First-principles data

tetragonal AuCuV2 [P4mm, No. 99]; r²SCAN; ρλ along the worst axis 93.0 ×10⁻¹⁶ Ω m²; transport spin polarisation 4 %
orthorhombic Ga7LaPd5 [Imm2, No. 44]; r²SCAN; ρλ along the worst axis 36.5 ×10⁻¹⁶ Ω m²
orthorhombic Hf3Se [Cmcm, No. 63]; r²SCAN; ρλ along the worst axis 30.4 ×10⁻¹⁶ Ω m²
monoclinic HfRh2Zr6 [C2/m, No. 12]; r²SCAN; ρλ along the worst axis 22.3 ×10⁻¹⁶ Ω m²
tetragonal Pd2SnZr2 [P4/mbm, No. 127]; r²SCAN; ρλ along the worst axis 25.5 ×10⁻¹⁶ Ω m²
orthorhombic Mg7YZn5 [Imm2, No. 44]; r²SCAN; ρλ along the worst axis 24.1 ×10⁻¹⁶ Ω m²
trigonal AlO9Sr3Ti2 [P-3m1, No. 164]; r²SCAN; ρλ along the worst axis 38.3 ×10⁻¹⁶ Ω m²; transport spin polarisation -91 %
hexagonal platinum ditelluride [P6_3mc, No. 186]; r2SCAN+rVV10; ρλ along the worst axis 40.7 ×10⁻¹⁶ Ω m²
orthorhombic Ni3PY2 [Fmmm, No. 69]; r²SCAN; ρλ along the worst axis 33.1 ×10⁻¹⁶ Ω m²
tetragonal Co7Hf [P4/mmm, No. 123]; r²SCAN; ρλ along the worst axis 20.4 ×10⁻¹⁶ Ω m²; transport spin polarisation 5 %
orthorhombic Ge2Pt3 [Pnma, No. 62]; r²SCAN; ρλ along the worst axis 28.4 ×10⁻¹⁶ Ω m²
orthorhombic AlRu2Sc8 [Imm2, No. 44]; r²SCAN; ρλ along the worst axis 56.6 ×10⁻¹⁶ Ω m²
orthorhombic ordered Ba0.5Ca0.5Ge [Pnma, No. 62]; r²SCAN; ρλ along the worst axis 153 ×10⁻¹⁶ Ω m²
tetragonal Al2SnY [P4/mmm, No. 123]; r²SCAN; ρλ along the worst axis 10.9 ×10⁻¹⁶ Ω m²
rhombohedral AgCu3S3 [R-3, No. 148]; r²SCAN; ρλ along the worst axis 26.5 ×10⁻¹⁶ Ω m²
V5Mn4Pd [P4/mmm]; r²SCAN; ρλ along the worst axis 13.5 ×10⁻¹⁶ Ω m²; transport spin polarisation -59 %
monoclinic C9Ti10 [C2/c, No. 15]; r²SCAN; ρλ along the worst axis 38.5 ×10⁻¹⁶ Ω m²
rhombohedral La8PS3Te4 [R-3m, No. 166]; r2SCAN+rVV10; ρλ along the worst axis 83.3 ×10⁻¹⁶ Ω m²
tetragonal AlZnZr2 [P4/mmm, No. 123]; r²SCAN; ρλ along the worst axis 21.6 ×10⁻¹⁶ Ω m²
Ca2InGa3Al4 [P-4m2]; r²SCAN; ρλ along the worst axis 85.0 ×10⁻¹⁶ Ω m²